Calculated properties

HfTiGeSi3 [C2, monoclinic] / r2SCAN meta-GGA / volume of the unit cell 185.7 Å³ / number of formula units Z 2 / volume per atom 15.48 Å³
Rh-Sn compound RhSn2 [I4/mcm, tetragonal] / HSE06 hybrid DFT / conventional cell volume 233.6 Å³ / number of atoms in the cell 12 / volume per atom 19.47 Å³
Si3O4F4 [I-42d] / r2SCAN meta-GGA / conventional cell volume 4240 Å³ / number of atoms in the cell 88 / volume per atom 48.18 Å³
YTeCl [Pmmn] / r²SCAN+D4 / unit cell volume (Z = 2) 200.3 Å³
Ag-Ni-Sn compound AgNi2Sn [F-43m, cubic] / MACE-MPA-0 (machine-learned potential) / cell volume V (Z = 4) 240.9 Å³ / volume per atom 15.06 Å³
Pb2FeTaO6 [Amm2] / r²SCAN+U / volume of the unit cell 524.4 Å³ / number of formula units Z 4
TaSn2S4Se2 [C2/m, monoclinic] / r²SCAN+D3(BJ) / volume of the conventional unit cell 422.9 Å³ / number of formula units Z 2 / volume per atom 23.50 Å³
Ir-Rh-Zn compound IrRh2Zn [Cmmm, orthorhombic] / HSE12 / unit cell volume 108.5 Å³ / number of atoms in the cell 8 / volume per atom 13.57 Å³
lanthanum yttrium copper oxide LaYCu2O4 [P-3m1, trigonal] / DFT (PBEsol) / volume of the conventional unit cell 131.4 Å³ / number of atoms in the cell 8
Ir2C [Pnnm] / r2SCAN meta-GGA / unit cell volume (6 atoms) 72.34 Å³
copper aluminum iodide CuAlI4 [P-42c, tetragonal] / DFT (PBE) / unit-cell volume (Z = 2) 473.9 Å³
silver molybdenum bromide Ag2MoBr6 [R-3, rhombohedral] / rev-vdW-DF2 / unit cell volume (hexagonal axes) 727.6 Å³ / number of atoms in the cell 27
Mn-Co-Ni-Al compound Mn4CoNiAl2 [P-4m2, tetragonal] / PET-OMat-S (machine-learned potential) / volume of the conventional unit cell (Z = 1) 95.02 Å³
Ba-Sr-Pt-Hg compound Ba3SrPtHg3 [R-3m, rhombohedral] / r²SCAN+rVV10 / conventional cell volume (hexagonal axes, Z = 3) 760.1 Å³
K2SrPbSn2O7 [P3, trigonal] / LAK / cell volume V 267.9 Å³ / number of atoms in the cell 13 / volume per atom 20.61 Å³
aluminum nitride AlN [P4_2/mnm, tetragonal] / DFT-LDA / cell volume V 84.77 Å³ / number of formula units Z 4